{"compound": "BiSb₃Se₆", "space_group": "#11", "method": "r2SCAN shifted to the HSE06 gap + spin-orbit coupling", "refractive index at 589 nm at 3° to the c axis": 4.40, "index of refraction along b at a wavelength of 589 nm": 5.04, "principal refractive index at 589 nm (axis close to the bc-plane normal)": 5.04}
{"compound": "Li₂Pd₃O₄", "space_group": "#71", "method": "r2SCAN shifted to the HSE06 gap", "refractive index n_a at 589 nm": 2.86, "index of refraction along b at a wavelength of 589 nm": 3.22, "n_c(589 nm)": 2.53}
{"compound": "Ba3WO5Cl2", "space_group": "Cmcm", "method": "r2SCAN shifted to the HSE06 gap", "refractive index n_a at 589 nm": 1.88, "index of refraction along b at a wavelength of 589 nm": 1.85, "n_c(589 nm)": 1.89}
{"compound": "Li₂Ge₄O₉", "space_group": "#29", "method": "r2SCAN shifted to the HSE06 gap", "refractive index n_a at 589 nm": 1.74, "index of refraction along b at a wavelength of 589 nm": 1.74, "n_c(589 nm)": 1.75}
{"compound": "KZn₂PuCl₈", "space_group": "#148", "method": "r2SCAN+rVV10 shifted to the HSE06 gap", "refractive index perpendicular to the c axis at 589 nm": 1.70, "n_c(589 nm)": 1.72}
{"compound": "CsLa(SeO3)2", "space_group": "C2/c", "method": "r2SCAN shifted to the HSE06 gap", "refractive index at 589 nm at 32° to the c axis": 1.76, "refractive index at 589 nm in a direction 51° from the a axis": 1.86, "index of refraction along b at a wavelength of 589 nm": 1.87}
{"compound": "γ-Na₂UF₆", "method": "r2SCAN+U shifted to the HSE06 gap", "refractive index n_a at 589 nm": 1.49, "index of refraction along b at a wavelength of 589 nm": 1.50, "n_c(589 nm)": 1.52}
{"compound": "Li2ZrCl6", "space_group": "P-31c", "method": "r2SCAN+rVV10 shifted to the HSE06 gap", "refractive index perpendicular to the c axis at 589 nm": 1.90, "n_c(589 nm)": 1.87}
{"compound": "K₂HgSe₂", "space_group": "#12", "method": "r2SCAN+rVV10 shifted to the HSE06 gap", "index of refraction along b at a wavelength of 589 nm": 1.85, "refractive index at 589 nm in a direction 16° from the a axis": 1.87, "refractive index at 589 nm at 33° to the c axis": 2.52}
{"compound": "Sr₆N₃Br₂F", "space_group": "#164", "method": "r2SCAN shifted to the HSE06 gap", "refractive index perpendicular to the c axis at 589 nm": 2.22, "n_c(589 nm)": 2.24}
{"compound": "ClF₃", "space_group": "#62", "method": "r2SCAN+rVV10 shifted to the HSE06 gap", "refractive index n_a at 589 nm": 1.48, "index of refraction along b at a wavelength of 589 nm": 1.95, "n_c(589 nm)": 1.55}
{"compound": "enstatite (MgSiO₃)", "method": "r2SCAN shifted to the HSE06 gap", "refractive index n_a at 589 nm": 1.63, "index of refraction along b at a wavelength of 589 nm": 1.64, "n_c(589 nm)": 1.64, "lab value": "refractive index = 1.659 (enstatite, at 589 nm, mean index), refractive index = 1.67 (enstatite, single crystal, at 589 nm, mean index, natural gem mineral)"}
{"compound": "BaLa2Se4", "space_group": "Cmcm", "method": "r2SCAN+rVV10 shifted to the HSE06 gap", "refractive index n_a at 589 nm": 2.67, "index of refraction along b at a wavelength of 589 nm": 2.65, "n_c(589 nm)": 2.61}
{"compound": "C₄H₁₁ClSi", "space_group": "#33", "method": "r2SCAN+rVV10 shifted to the HSE06 gap", "refractive index n_a at 589 nm": 1.57, "index of refraction along b at a wavelength of 589 nm": 1.57, "n_c(589 nm)": 1.64}
{"compound": "Ag₅CrCl₈", "space_group": "#65", "method": "r2SCAN+U shifted to the HSE06 gap", "refractive index n_a at 589 nm": 1.99, "index of refraction along b at a wavelength of 589 nm": 2.00, "n_c(589 nm)": 2.02}
{"compound": "Rb₃HBrCl", "space_group": "#11", "method": "r2SCAN+rVV10 shifted to the HSE06 gap", "refractive index n for 589 nm light polarised normal to (001)": 1.60, "index of refraction along b at a wavelength of 589 nm": 1.61, "refractive index n_a at 589 nm": 1.61}
{"compound": "RuO(SO4)", "space_group": "C2/c", "method": "r2SCAN shifted to the HSE06 gap", "index of refraction along b at a wavelength of 589 nm": 2.05, "refractive index at 589 nm normal to the bc plane": 2.12, "n_c(589 nm)": 6.70}
{"compound": "TlMgAuSe₂", "space_group": "#13", "method": "r2SCAN+rVV10 shifted to the HSE06 gap", "refractive index at 589 nm at 35° to the c axis": 2.84, "refractive index at 589 nm in a direction 19° from the a axis": 3.07, "index of refraction along b at a wavelength of 589 nm": 3.10}
{"compound": "V₄O₅F₇", "space_group": "#1", "method": "r2SCAN+U shifted to the HSE06 gap", "n (λ = 589 nm, E at 40° to b)": 2.00, "refractive index at 589 nm in a direction 42° from the a axis": 2.11, "refractive index at 589 nm at 30° to the c axis": 2.23}
{"compound": "RbHoTe₂", "space_group": "#166", "method": "r2SCAN+rVV10 shifted to the HSE06 gap", "refractive index perpendicular to the c axis at 589 nm": 2.81, "n_c(589 nm)": 2.56}
{"compound": "RbCaLaBr₆", "space_group": "#163", "method": "r2SCAN+rVV10 shifted to the HSE06 gap", "refractive index perpendicular to the c axis at 589 nm": 1.73, "n_c(589 nm)": 1.71}
{"compound": "Gd₂O₃", "space_group": "#167", "method": "r2SCAN shifted to the HSE06 gap", "refractive index perpendicular to the c axis at 589 nm": 2.04, "n_c(589 nm)": 1.99, "lab value": "Gd2O3 (C, Ia-3): refractive index = 1.977 (at 589 nm); Gd2O3 (Ia-3): refractive index = 1.96 (single crystal, median index)"}
{"compound": "Tl₂YBiSe₄", "space_group": "#10", "method": "r2SCAN shifted to the HSE06 gap + spin-orbit coupling", "index of refraction along b at a wavelength of 589 nm": 4.30, "refractive index at 589 nm at 30° to the c axis": 4.49, "refractive index at 589 nm in a direction 12° from the a axis": 4.47}
{"compound": "NaCa₂SbCl₈", "space_group": "#10", "method": "r2SCAN+rVV10 shifted to the HSE06 gap", "refractive index at 589 nm in a direction 34° from the a axis": 1.91, "refractive index at 589 nm at 35° to the c axis": 1.92, "index of refraction along b at a wavelength of 589 nm": 1.94}